Within HSE06+SOC, electrons in Ba2TiSnO6 (Fm-3m) is found to have a Seebeck coefficient S at T = 600 K and doping concentration 1e+18 cm⁻³ of -678 μV K⁻¹, a Seebeck coefficient S at T = 600 K and doping concentration 1e+19 cm⁻³ of -481 μV K⁻¹ and a Seebeck coefficient S at T = 600 K and doping concentration 1e+20 cm⁻³ of -302 μV K⁻¹. Within HSE06+SOC, electrons in the conduction band of Li2BaMg(PO4)2 (No. 147) is found to have a Seebeck coefficient S at T = 600 K and doping concentration 1e+18 cm⁻³ of -521 μV K⁻¹, a Seebeck coefficient S at T = 600 K and doping concentration 1e+19 cm⁻³ of -328 μV K⁻¹, a Seebeck coefficient S at T = 600 K and doping concentration 1e+20 cm⁻³ of -177 μV K⁻¹ and a Seebeck coefficient S at T = 600 K and doping concentration 1e+21 cm⁻³ of -106 μV K⁻¹. Electrons in Sr3AlSb3 (Cmce) was studied in HSE06+SOC, where its Seebeck coefficient S at T = 600 K and doping concentration 1e+18 cm⁻³ equals -497 μV K⁻¹, its Seebeck coefficient S at T = 600 K and doping concentration 1e+19 cm⁻³ equals -304 μV K⁻¹, its Seebeck coefficient S at T = 600 K and doping concentration 1e+20 cm⁻³ equals -148 μV K⁻¹ and its Seebeck coefficient S at T = 600 K and doping concentration 1e+21 cm⁻³ equals -57 μV K⁻¹. Within r2SCAN+SOC, holes in Ca2WO5 (C2) is found to have a Seebeck coefficient S at T = 600 K and doping concentration 1e+18 cm⁻³ of 777 μV K⁻¹, a Seebeck coefficient S at T = 600 K and doping concentration 1e+19 cm⁻³ of 579 μV K⁻¹, a Seebeck coefficient S at T = 600 K and doping concentration 1e+20 cm⁻³ of 381 μV K⁻¹ and a Seebeck coefficient S at T = 600 K and doping concentration 1e+21 cm⁻³ of 191 μV K⁻¹. Within r2SCAN+SOC, electrons in the conduction band of CuInS2 (No. 33) (remark: The undoped crystal's own electrons and holes change the coefficient by 10 μV/K or more up to 10¹⁸ per cm³ at 600 K and up to 10¹⁹ at 900 K, and the second set's often at heavier doping and lower temperature too. Those values hang on the gap, and on giving electrons and holes the same relaxation time. r2SCAN usually makes a gap too narrow. HSE06 gives these bands a gap of 1.21 eV) is found to have a Seebeck coefficient S at T = 600 K and doping concentration 1e+18 cm⁻³ of -266 μV K⁻¹, a Seebeck coefficient S at T = 600 K and doping concentration 1e+19 cm⁻³ of -133 μV K⁻¹ and a Seebeck coefficient S at T = 600 K and doping concentration 1e+20 cm⁻³ of -49 μV K⁻¹. Electrons in the conduction band of Ca2(BO3)Cl (No. 14) was studied in r2SCAN+SOC, where its Seebeck coefficient S at T = 600 K and doping concentration 1e+18 cm⁻³ equals -497 μV K⁻¹, its Seebeck coefficient S at T = 600 K and doping concentration 1e+19 cm⁻³ equals -301 μV K⁻¹, its Seebeck coefficient S at T = 600 K and doping concentration 1e+20 cm⁻³ equals -127 μV K⁻¹ and its Seebeck coefficient S at T = 600 K and doping concentration 1e+21 cm⁻³ equals -60 μV K⁻¹. Within HSE06+SOC, electrons in NaInS2 (R-3m) is found to have a Seebeck coefficient S at T = 600 K and doping concentration 1e+18 cm⁻³ of -571 μV K⁻¹, a Seebeck coefficient S at T = 600 K and doping concentration 1e+19 cm⁻³ of -374 μV K⁻¹, a Seebeck coefficient S at T = 600 K and doping concentration 1e+20 cm⁻³ of -188 μV K⁻¹ and a Seebeck coefficient S at T = 600 K and doping concentration 1e+21 cm⁻³ of -62 μV K⁻¹. Electrons in the conduction band of CaGa2TeO6 (No. 15) was studied in r2SCAN+SOC, where its Seebeck coefficient S at T = 600 K and doping concentration 1e+18 cm⁻³ equals -706 μV K⁻¹, its Seebeck coefficient S at T = 600 K and doping concentration 1e+19 cm⁻³ equals -507 μV K⁻¹, its Seebeck coefficient S at T = 600 K and doping concentration 1e+20 cm⁻³ equals -309 μV K⁻¹ and its Seebeck coefficient S at T = 600 K and doping concentration 1e+21 cm⁻³ equals -112 μV K⁻¹. Positive charge carriers (holes) in Li5TaO5 (No. 15) was studied in r2SCAN+SOC, where its Seebeck coefficient S at T = 600 K and doping concentration 1e+18 cm⁻³ equals 828 μV K⁻¹, its Seebeck coefficient S at T = 600 K and doping concentration 1e+19 cm⁻³ equals 630 μV K⁻¹, its Seebeck coefficient S at T = 600 K and doping concentration 1e+20 cm⁻³ equals 432 μV K⁻¹ and its Seebeck coefficient S at T = 600 K and doping concentration 1e+21 cm⁻³ equals 233 μV K⁻¹. Within r2SCAN+SOC, electrons in CsDyS2 (P63/mmc) is found to have a Seebeck coefficient S at T = 600 K and doping concentration 1e+18 cm⁻³ of -606 μV K⁻¹, a Seebeck coefficient S at T = 600 K and doping concentration 1e+19 cm⁻³ of -408 μV K⁻¹, a Seebeck coefficient S at T = 600 K and doping concentration 1e+20 cm⁻³ of -217 μV K⁻¹ and a Seebeck coefficient S at T = 600 K and doping concentration 1e+21 cm⁻³ of -66 μV K⁻¹. Within r2SCAN+SOC, holes in ZrNb3O6 (R-3) (remark: The undoped crystal's own electrons and holes change the coefficient by 10 μV/K or more up to 10¹⁸ per cm³ at 900 K, and the second set's often at heavier doping and lower temperature too. Those values hang on the gap, and on giving electrons and holes the same relaxation time. r2SCAN usually makes a gap too narrow. HSE06 gives these bands a gap of 1.93 eV) is found to have a Seebeck coefficient S at T = 600 K and doping concentration 1e+18 cm⁻³ of 699 μV K⁻¹, a Seebeck coefficient S at T = 600 K and doping concentration 1e+19 cm⁻³ of 500 μV K⁻¹, a Seebeck coefficient S at T = 600 K and doping concentration 1e+20 cm⁻³ of 303 μV K⁻¹ and a Seebeck coefficient S at T = 600 K and doping concentration 1e+21 cm⁻³ of 115 μV K⁻¹. Within HSE06+SOC, positive charge carriers (holes) in BaSeF6 (No. 166) is found to have a Seebeck coefficient S at T = 600 K and doping concentration 1e+18 cm⁻³ of 762 μV K⁻¹, a Seebeck coefficient S at T = 600 K and doping concentration 1e+19 cm⁻³ of 564 μV K⁻¹, a Seebeck coefficient S at T = 600 K and doping concentration 1e+20 cm⁻³ of 366 μV K⁻¹ and a Seebeck coefficient S at T = 600 K and doping concentration 1e+21 cm⁻³ of 176 μV K⁻¹.